DFT results

orthorhombic Sr2Sn3Ge in Pmm2
functional: r2SCAN
states at Fermi level with spin-orbit coupling: 0.33 per eV per atom

AlSb0.891As0.109 in F-43m, chemically disordered alloy
functional: r2SCAN+rVV10
mixing energy: 10.0 meV/atom
interaction parameter: 0.206 eV per shared site
density: 4.20 g/cm³
volume above Vegard's law: -0.1 %

B20 CoSi in P213, dilute Ge solute
functional: r2SCAN
remark: it replaces Si
heat of solution at saturation: 0.36 eV
change of volume: 2.8 Å³ per solute atom

tetragonal MgCdZn2O4 in I-4m2
functional: PBEsol+U
remark: doubtful
hole mass (harmonic mean over directions): 0.670 m_e

tetragonal Al4NAs2Sb in I-42m, at 0.5 GPa
functional: PET-OMAD-S+D3(BJ) (machine-learned potential)
lowest optical phonon at the zone centre (negative if imaginary): 92.87 cm⁻¹

orthorhombic K2Cu2(SO4)3 in P212121
functional: r2SCAN
formation energy: -1.5 eV per atom

tetragonal KYCu2O4 in P4/mmm, at 300 K
functional: r2SCAN
lattice thermal conductivity: 9.1 W/(m K)
isotopically pure lattice thermal conductivity: 9.2 W/(m K)
lattice thermal conductivity in 100 nm grains: 6.2 W/(m K)
lattice thermal diffusivity: 3.4 mm²/s
isochoric heat capacity: 2.67 MJ/(m³ K)
heat capacity weighted anharmonic linewidth percent of frequency: 2.5

triclinic C17H9Cl2NO3Pb in P-1
functional: r2SCAN+rVV10
hole mass (along a): 2.3 m_e